orthorhombic Tb2Al [Pnma, #62] by r2SCAN => density 7.19 g cm⁻³, total DOS at the Fermi energy 0.77 per eV per atom
tetragonal HgBe4Te5 [I-4m2, #119] by r2SCAN => density 5.83 g cm⁻³, energy above the convex hull of competing phases 37 meV atom⁻¹, cohesive energy (E_coh) 3.08 eV atom⁻¹
normal spinel MnGa2O4 by r2SCAN => density 5.71 g cm⁻³, energy above the convex hull of competing phases -36 meV atom⁻¹, cohesive energy (E_coh) 4.97 eV atom⁻¹
cubic Sr6ZrSe8 [Fm-3m, #225] by r2SCAN => density 4.36 g cm⁻³, cohesive energy (E_coh) 4.65 eV atom⁻¹
Ti3MoN5 [P21] by r2SCAN => density 5.59 g cm⁻³, cohesive energy (E_coh) 6.32 eV atom⁻¹, total DOS at the Fermi energy 0.20 per eV per atom
cubic Ba3TiO5 [P-43m, #215] by HSE06 => density 5.103 g cm⁻³, mean NN distance 2.214 Å, unit cell dimension a 5.601 Å, average distance from the Ti site to its 4 nearest neighbors 1.810 Å
tetragonal Zr4TiTe4 [I4/m, #87] by vdW-DF-cx => density 7.15 g cm⁻³, energy above the convex hull of competing phases 22 meV atom⁻¹, total DOS at the Fermi energy 0.64 per eV per atom
monoclinic AlPO4 [P2_1, #4] by r2SCAN => density 2.20 g cm⁻³, energy above the convex hull of competing phases 10 meV atom⁻¹, cohesive energy (E_coh) 5.91 eV atom⁻¹ [expt.: AlPO4 (berlinite, hexagonal, P3121): density = 2.618 g/cm³ (X-ray)]
tetragonal Au2Ag [I4/mmm, #139] by PBEsol => density 16.36 g cm⁻³, mean NN distance 2.812 Å, unit cell dimension a 3.383 Å, c-axis lattice parameter 8.903 Å, average distance from the Ag site to its 10 nearest neighbors 2.844 Å
hexagonal Mg2BeB2C [P-6m2, #187] by r2SCAN => density 2.64 g cm⁻³, energy above the convex hull of competing phases 136 meV atom⁻¹, cohesive energy (E_coh) 4.59 eV atom⁻¹, total DOS at the Fermi energy 0.16 per eV per atom
LiV7O16 [Pm] by r2SCAN+U => density 3.77 g cm⁻³, energy above the convex hull of competing phases 37 meV atom⁻¹, total DOS at the Fermi energy 0.08 per eV per atom
hexagonal ScAgNiGa [P-6m2, #187] by r2SCAN => density 7.132 g cm⁻³, mean NN distance 2.608 Å, unit cell dimension a 4.229 Å, c-axis lattice parameter 8.454 Å, shortest Ag nearest-neighbor distance 2.706 Å
orthorhombic RhZn3Sb3 [Cmcm, #63] by r2SCAN+rVV10 => density 7.60 g cm⁻³, energy above the convex hull of competing phases 159 meV atom⁻¹, cohesive energy (E_coh) 2.86 eV atom⁻¹, total DOS at the Fermi energy 0.35 per eV per atom
NaCl by r2SCAN+rVV10 => density 2.25 g cm⁻³, energy above the convex hull of competing phases -508 meV atom⁻¹, cohesive energy (E_coh) 3.37 eV atom⁻¹ [expt.: density = 2.163 g/cm³ (halite, at STP), cohesive energy = 153 kcal/mol]
cubic Cu12Al17 [I-43m, #217] by r2SCAN => density 5.11 g cm⁻³, energy above the convex hull of competing phases 121 meV atom⁻¹, cohesive energy (E_coh) 3.82 eV atom⁻¹, total DOS at the Fermi energy 0.33 per eV per atom
glassy titanium hafnium niobium oxide (Hf/(Ti+Hf+Nb) = 0.32, Nb/(Ti+Hf+Nb) = 0.32) by r2SCAN+rVV10 (remark: a learned potential made the glass) => density 5.707 g cm⁻³, Young's modulus 102.893 GPa, cation coordination number (mean) 5.824, mean bond length 2.009 Å, energy of formation -3.263 eV atom⁻¹